Computed values

GaInPSb (P3m1, #156) / DFT (PBEsol) / conventional cell volume: 107.6 Å³ / number of formula units Z: 1 / volume per atom: 26.90 Å³
γ-titanium aluminide / PBE0 / conventional cell volume: 32.52 Å³ / number of formula units Z: 1
Mg-Cu-Ag-Zn compound Mg2Cu2AgZn5 (P4/mbm, #127) / DFT (r2SCAN) / conventional cell volume (20 atoms): 304.0 Å³ / volume per atom: 15.20 Å³
Zr3GaO (zirconium gallium oxide) (Cmcm, #63) / r2SCAN+rVV10 / conventional cell volume: 336.2 Å³ / number of atoms in the cell: 20